First-principles data

Sc17Ru9Hg9 [#99] | MS2 | unit cell volume: 662.2 Å³ | number of atoms in the cell: 35
PdIn2 [Fm-3m] | HSE06 hybrid DFT | unit cell volume: 262.4 Å³ | number of atoms in the cell: 12
NaClO3 [#198] | r2SCAN meta-GGA | unit cell volume (20 atoms): 279.6 Å³ | volume per atom: 13.98 Å³
HfSe [#194] | r2SCAN+rVV10 | unit cell volume (4 atoms): 77.96 Å³
Y4N2S3 [#12] | r2SCAN meta-GGA | conventional cell volume (18 atoms): 382.3 Å³ | volume per atom: 21.24 Å³
Hf2SSe3 [#164] | r2SCAN+rVV10 | cell volume V (12 atoms): 294.9 Å³
AuAlTiSe4 [#82] | r2SCAN meta-GGA | unit cell volume: 360.2 Å³ | number of atoms in the cell: 14 | volume per atom: 25.73 Å³
Mn6Fe7 [#139] | r2SCAN meta-GGA | volume of the conventional unit cell: 326.0 Å³ | number of formula units Z: 2
IrSn [#221] | DFT (PBE) | volume of the unit cell (Z = 1): 35.64 Å³
Gd4CoGa12 [#229] | PBE+U | cell volume V (Z = 2): 646.7 Å³
LaMn4Si2 [#65] | r2SCAN meta-GGA | cell volume V: 248.6 Å³ | number of formula units Z: 2
YSc2In2N5 [#8] | SevenNet-0 (machine-learned potential) | unit cell volume (20 atoms): 255.9 Å³
Sr2Ag3Sn6 [#189] | r2SCAN meta-GGA | cell volume: 300.6 Å³ | number of formula units Z: 1
tetradymite (Bi2Te2S) [#166] | rev-vdW-DF2 | unit cell volume (hexagonal axes, Z = 3): 477.4 Å³
MgPdSi [P-62m] | r2SCAN meta-GGA | unit cell volume: 143.3 Å³ | number of atoms in the cell: 9
Co3NiTi2 [Amm2] | SevenNet-l3i5 (machine-learned potential) (remark: doubtful: it relaxed to a cell whose proportions differ from the given one's by over 8%) | cell volume V (12 atoms): 147.1 Å³
Y2NiIrSi4 [#38] | r2SCAN meta-GGA | unit-cell volume (16 atoms): 272.3 Å³ | volume per atom: 17.02 Å³
Lu4NiN3 [#99] | DFT-LDA | conventional cell volume: 218.6 Å³ | number of formula units Z: 2
C4H10N2O4 [#19] | HSE06+D3(BJ) | cell volume (80 atoms): 627.0 Å³
TiMo2SnTe8 [#12] | r2SCAN meta-GGA | unit cell volume (24 atoms): 704.5 Å³
YSc2InN4 [#74] | r2SCAN meta-GGA | unit cell volume: 402.4 Å³ | number of formula units Z: 4
In2ZrF6 [#12] | DFT (PBEsol) (remark: doubtful: it relaxed to a cell whose proportions differ from the given one's by over 8%) | cell volume: 343.3 Å³ | number of atoms in the cell: 18 | volume per atom: 19.07 Å³
AlGeSb [P-3m1] | DFT (PBEsol) | cell volume (Z = 2): 165.1 Å³ | volume per atom: 27.52 Å³
MAX-phase Mo2GaC | DFT-LDA | cell volume (8 atoms): 102.1 Å³
hanawaltite (Hg7O3Cl2) | HSE06 hybrid DFT | unit cell volume (48 atoms): 1137 Å³
Pb2LaF7 [#1] | r2SCAN meta-GGA | conventional cell volume: 779.0 Å³ | number of atoms in the cell: 50
Pb3SiSe [#74] | r2SCAN meta-GGA | cell volume: 614.3 Å³ | number of atoms in the cell: 20
SnZrReSe6 [P3m1] | rev-vdW-DF2 | unit-cell volume: 214.1 Å³ | number of atoms in the cell: 9
Cu3Au3Sn2 [#187] | DFT (PBEsol) | conventional cell volume (8 atoms): 133.1 Å³
GaB2N3 [#42] | rVV10 | unit cell volume: 256.7 Å³ | number of formula units Z: 4
Nb2PtNi [#123] | DFT (PBEsol) | unit-cell volume: 59.52 Å³ | number of atoms in the cell: 4
MnCu4Au [#65] | r2SCAN meta-GGA | volume of the unit cell: 157.2 Å³ | number of formula units Z: 2